Computed values

With r2SCAN, we obtain for LiScSnF$_{6}$ (P312) an ab-plane hole mass of 2.5 mₑ and a hole effective mass along the c axis of 1.1 mₑ.

With r2SCAN, we obtain for Na$_{6}$HF$_{5}$ (C2/m) a second-order elastic constant C$_{46}$ of 6.1 GPa.